Calculated properties

- rhombohedral WSr$_3$O$_6$ [R$\bar{3}$], $\mathrm{O_{i}}$ defect, under the most favorable growth conditions for the defect: r²SCAN with HSE06 band edges defect formation energy E^f for a mid-gap Fermi level 1.70 eV
- tetragonal GaNi$_2$Ti$_2$Sb [I$\bar{4}$2d], $\mathrm{H_{i}}$ defect, under the most favorable growth conditions for the defect: r²SCAN with HSE06 band edges defect formation energy E^f for a mid-gap Fermi level 0.70 eV
- orthorhombic Ca$_3$SiO [Imma], $\mathrm{N_{Si}}$ defect, under the most favorable growth conditions for the defect: r²SCAN with HSE06 band edges defect formation energy E^f for a mid-gap Fermi level 2.39 eV
- cubic SiAs$_4$Se$_8$ [F$\bar{4}$3m], $\mathrm{Se_{i}}$ defect, under the most favorable growth conditions for the defect: r²SCAN+rVV10 with HSE06 band edges defect formation energy E^f for a mid-gap Fermi level 1.67 eV